Calculated properties

When neptunium diboride (NpB2) (space group #191) is calculated with r2SCAN, the magnetisation is 0.97 T and the spin polarisation at Fermi level is 31 %. Experiment gives it a saturation moment per atom of 0.1 μB (AlB2 type, approximate, magnetization).

When Al0.69Si0.18Sc0.13O1.59 glass is calculated with a learned potential, the density is 2.905 g/cm³, the number density is 82.446 atoms/nm³ and the mean coordination of the cations is 4.542.

We ran r2SCAN+rVV10 on potassium hexachlorotellurate(IV) (K2TeCl6) (space group #14) and found that its nearest neighbours (Te–Cl) is 2.55 Å and its nearest neighbours (K–Cl) is 3.14 Å.

When C7H8N2O2 (space group #2) is calculated with r2SCAN+rVV10, the nearest neighbours (H–N) is 1.04 Å, the nearest neighbours (C–H) is 1.08 Å, the nearest neighbours (C–O) is 1.24 Å and the nearest neighbours (C–N) is 1.29 Å.

When stannite CuZn2InS4 (space group #121) (under uniaxial strain of +1.6% in the [110] direction) is calculated with r2SCAN, the lowest optical phonon at the zone centre (negative if imaginary) is 82.64 cm⁻¹.

We ran r2SCAN on a substitutional calcium impurity at the yttrium site next to a substitutional nitrogen impurity at the oxygen site (CaY–NO) in cubic yttrium(III) oxide (space group #206) (remark: the host may rearrange around Ca_Y–N_O(+5); Ca_Y–N_O(+5) may not be converged) and found that its transition level above valence band (+5/+3) is -0.58 eV.

We ran LDA on PtGaSi (space group #216) and found that its density of states within about 0.4 eV of the Fermi level is 0.316 states/eV per atom.

When a substitutional carbon impurity at the oxygen site (CO) in Hf2ON2 (space group #1) (lattice site 1a (0.22 0.74 0.21), growth environment most favourable for its incorporation) is calculated with r2SCAN with HSE06 band edges (remark: further charges may be stable), the formation energy with Fermi level at valence band top (charge -2) is 6.63 eV.

We ran r2SCAN+rVV10 on C10H10Br2N2O3 (space group #2) and found that its computed band gap is 3.4 eV.

We ran r2SCAN on CoRhPt6 (space group #123) and found that its net moment is 0.7 μB per atom.

When ordered Cd0.5Zn0.5Se0.5S0.5 (space group #156) is calculated with r2SCAN, the energy above hull is 41 meV/atom, the cohesive energy is 2.84 eV/atom and the density is 4.99 g/cm³.

When Sc4Mg3Hf (space group P4/mmm) is calculated with r2SCAN, the interband ε2 (3 eV) is 9.6 and the interband ε2 (5 eV) is 6.2.

When Ti3GeO (space group #63) is calculated with r2SCAN, the plasma energy (a) is 3.1 eV, the plasma energy (b) is 2.2 eV and the plasma energy (c) is 3.3 eV.

We ran SCAN on ordered In0.6Ga0.4Sb (space group #5) (remark: doubtful: it includes the strain energy of another functional's geometry) and found that its energy of formation is -0.2 eV per atom.

We ran BEEF-vdW on Ni4CoCu3O8 (space group #166) and found that its density of states within about 0.4 eV of the Fermi level is 0.945 states/eV per atom, its spin polarisation near the Fermi level is -7.46 % and its largest spin moment on one atom is 0.260 μB.

When Nb2VO5 (space group #12) is calculated with r2SCAN+U, the density is 5.55 g/cm³ and the energy above competing phases is 83 meV/atom.